Simulation summary

- orthorhombic CSiTi3 in Cmcm: DFT (r2SCAN) rms Fermi velocity 0.35 ×10⁶ m/s, logarithmic moment ω_ln of the Eliashberg function 30 meV, λ-weighted rms phonon frequency √⟨ω²⟩ 37 meV, Eliashberg function moment 2∫ω α²F(ω) dω 540 meV², energy below which phonons contribute 50% of the EPC constant λ 30 meV, high-energy cut-off of the phonon spectrum 80 meV